Task: estimate the PET-OMAD-S+D3(BJ) (machine-learned potential) result for delta-GaSe (+1.2% uniaxial strain along [1-100]).
Answer: E(ε) − E(0) 0.885 meV atom⁻¹ and σ (uniaxial, tension positive) 1.017 GPa

Q: What does r2SCAN+rVV10 give for C5H5N3O4 (space group P21/c, monoclinic)?
A: The n(C 2p) per atom summed over filled states is 2.4, the occupied C 2p band center relative to the valence band maximum is -5.20 eV, the n(H 1s) per atom summed over filled states is 0.6, the occupied H 1s band center relative to the valence band maximum is -5.32 eV, the n(O 2p) per atom summed over filled states is 4.5 and the occupied O 2p band center relative to the valence band maximum is -2.72 eV.

Task: estimate the HSE06 hybrid DFT result for cesium lutetium fluoride (CsLu2F8) (space group Cmmm, orthorhombic).
Answer: calculated smallest direct band-gap energy Eg,dir 3.57 eV

Q: What does r2SCAN meta-GGA give for Ge1 S2 Sr1 (space group Pm, monoclinic)?
A: The average Bader charge of Sr is 1.53 e, the average Bader charge of Ge is 0.74 e and the average Bader charge of S is -1.13 e.

Q: What does r2SCAN, against HSE06's band edges give for H at an interstitial site (H_i) in Ca3 Ge1 O1 (space group R-3m, rhombohedral)?
A: The EC − ED is 0.94 eV, the energy of the defect's acceptor level (E_VBM = 0) is 0.29 eV, the depth of the defect's deepest level from the nearer band edge is 0.29 eV and the H⁺ interstitial formation energy at the valence band edge is 0.80 eV.

Task: estimate the r2SCAN+rVV10 result for a film of ScAs(100) on CdO(100).
Answer: closest atomic contact across the interface 2.07 Å and interface dipole (ID) 0.780 eV

Task: estimate the HSE06 hybrid DFT result for Cl2 O6 Tb4 (space group C2/m, monoclinic).
Answer: volume 17.2 Å³/atom

Task: estimate the r2SCAN+rVV10 result for glassy 65.9ZnO·13.6Ga2O3·20.5MgO (remark: a learned potential made the glass).
Answer: specific mass 5.02 g/cm^3

Task: estimate the r2SCAN meta-GGA result for the 99Ru Mössbauer parameters of Hf4MnRu3 intermetallic (space group P4/mmm, tetragonal).
Answer: mean IS (vs. metallic Ru) -0.07 mm/s

Task: estimate the r2SCAN meta-GGA result for lutetium tantalum germanide (LuTaGe4) (space group Amm2, orthorhombic).
Answer: volumetric mass density 9.922 g/cm^3, average distance from each atom to its closest neighbor 2.662 Å, a 3.752 Å, lattice constant b 3.792 Å, c-axis lattice parameter 15.21 Å and average Ta-site bond length (10 nearest neighbors) 2.824 Å

Task: estimate the r2SCAN meta-GGA result for W4BeB3 (space group Pmm2).
Answer: DOS at the Fermi level 0.36 per eV per atom

Q: What does r2SCAN+U+rVV10 give for Rb3NaMn2Cl8 (space group P-3m1)?
A: The E(VB) − E(VB−1) in the spin channel of the valence-band maximum is 0.01 eV.

Q: What does optB88-vdW give for a neutral Ge antisite on the Ti site (Ge_Ti) (next to 4 Ge and 1 Si) in Ge1 Si1 Ti2 V2 (space group P4mm, tetragonal) (24-atom cell, from the pure elements) (remark: doubtful: it includes the strain energy of another functional's geometry)?
A: The E_form is 3.45 eV.

Task: estimate the HSE06 hybrid DFT result for cerium thorium oxide (CeTh3O8) (space group Pm-3m, cubic).
Answer: calculated smallest direct band-gap energy Eg,dir 3.53 eV, bandgap calculated with spin–orbit coupling (SOC) 3.33 eV and calculated SOC-corrected minimum direct gap 3.35 eV

In experiments on Ca2Si (Pnma), the band gap is 0.9 eV (298 K, from conductivity slope or optical absorption edge, not stated which).
Q: What does HSE06 hybrid DFT give for orthorhombic Ca2Si?
A: The calculated smallest direct band-gap energy Eg,dir is 0.71 eV and the bandgap calculated with spin–orbit coupling (SOC) is 0.71 eV.

In experiments on LaGaO3 (orthorhombic perovskite, Pnma), the band gap is 4.4 eV.
Task: estimate the vdW-DF-C09 result for lanthanum gallium oxide (LaGaO3) (space group Imma, orthorhombic).
Answer: calculated Eg (direct) 3.591 eV

Task: estimate the r2SCAN+rVV10 result for TaNb2B6 (space group P6/mmm).
Answer: volume 9.2 Å³/atom

Q: What does r2SCAN meta-GGA give for As1 Fe1 Se1 (space group Pmn21, orthorhombic)?
A: The plasma energy ħω_p is 1.05 eV, the r.m.s. Fermi speed is 2.93 ×10⁵ m/s, the product of electrical resistivity ρ and carrier mean free path λ is 146 ×10⁻¹⁶ Ω m², the ħω_p,min is 0.83 eV, the maximum plasma energy ħω_p is 1.25 eV and the product of bulk resistivity and mean free path (ρ0λ) along the optimal axis is 129 ×10⁻¹⁶ Ω m².

Task: estimate the r2SCAN meta-GGA result for Y2ZrO5 (space group Pnma) (at 300 K).
Answer: lattice thermal conductivity along the a axis within a single 100 nm grain 3.9 W m⁻¹ K⁻¹, single-grain lattice thermal conductivity κl (b axis, 100 nm grain) 5.5 W m⁻¹ K⁻¹ and lattice thermal conductivity along the c axis within a single 100 nm grain 4.7 W m⁻¹ K⁻¹

Task: estimate the r2SCAN meta-GGA result for Sc4Ru2PdGa intermetallic (space group R-3m, rhombohedral).
Answer: L* 72, redness (a*) -4, b* value 3 and C*ab 5

Task: estimate the DFT (r2SCAN) result for delafossite CuFeO2 (start: r²SCAN).
Answer: starting DFT (r2SCAN) gap for G0W0 0.49 eV

Task: estimate the r2SCAN meta-GGA result for C1 Sc1 Se1 Y1 (space group P-3m1, trigonal).
Answer: imaginary part of the dielectric constant due to interband transitions at 3 eV 6.1 and imaginary part of the dielectric constant due to interband transitions at 5 eV 8.5

Q: What does TM give for HfTiVTe6 (space group P3m1) (+1.6% biaxial strain in the (0001) plane, other dimensions held)?
A: The magnetic moment per atom is 0.14 μB per atom.

Task: estimate the r2SCAN+U+rVV10 result for K3Na3VCl8 (space group R-3m).
Answer: energy above the convex hull 38 meV atom⁻¹ and volumetric mass density 2.19 g/cm^3

Q: What does r2SCAN+rVV10 give for rubidium arsenide (Rb2As3) (space group Fmmm, orthorhombic)?
A: The G is 7.9 GPa, the elastic modulus is 20.3 GPa, the Poisson coefficient is 0.29, the volumetric mass density is 3.81 g/cm^3, the incompressibility K is 15.7 GPa and the universal anisotropy is 0.87.

Task: estimate the SevenNet-l3i5 (machine-learned potential) result for In2AlGaSe4 (space group P1).
Answer: polycrystalline transverse sound velocity 1.525 km/s and elastic-constant Debye temperature TD 166.1 K

Q: What does r2SCAN+rVV10 give for the 121Sb Mössbauer parameters of O13 P4 Sb2 (space group C2/c, monoclinic)?
A: The δ(Sb) relative to InSb is -8.53 mm/s, the Sb Mössbauer quadrupole coupling constant e²qQ is 11.89 mm/s, the EFG Vzz (Sb) is -27.1 ×10²¹ V/m² and the EFG asymmetry parameter η at the Sb site is 0.15.

Q: What does r2SCAN meta-GGA give for Hf2GaSb3 (space group P-4m2)?
A: The average Bader volume of Hf is 15.4 Å3, the average Bader volume of Ga is 18.6 Å3 and the average Bader volume of Sb is 27.8 Å3.

Q: What does r2SCAN+rVV10 give for rubidium mercury platinum bromide (Rb2HgPtBr6) (space group Fm-3m, cubic)?
A: The λ_dip (reflectance) is 570 nm and the dip reflectivity R_dip is 17 %.

Q: What does r2SCAN meta-GGA give for lanthanum tin sulfide (La5Sn3S) (space group P63/mcm, hexagonal)?
A: The magnetization is 0.037 T and the spin polarization at EF is 53 %.

Task: estimate the r2SCAN meta-GGA result for ZnIn8Bi2 (space group Immm).
Answer: elastic stiffness C44 7.4 GPa, elastic stiffness C55 11.5 GPa and elastic stiffness C66 7.0 GPa

Task: estimate the r2SCAN+rVV10 result for Br7 Te1 Tl3 (space group Cm, monoclinic).
Answer: energy above the convex hull 73 meV atom⁻¹, atomization energy per atom 2.48 eV/atom, volumetric mass density 5.42 g/cm^3 and energy of formation including the spin-orbit interaction -0.613 eV/atom